Simulation summary

I4/mmm In(101) on P4/nmm LaCuOSe(100)
functional: r²SCAN+rVV10
minimum distance across the interface d_min: 2.25 Å
interfacial dipole energy: 0.84 eV

Fe5Pd7 (space group C2/m), (100) surface, 6.6 Å film
functional: DFT-r2SCAN
average nearest-neighbor distance ⟨dNN⟩: 2.533 Å
vertical distance between the film's topmost and bottommost nuclei: 5.619 Å
minimum distance between any two atoms: 2.458 Å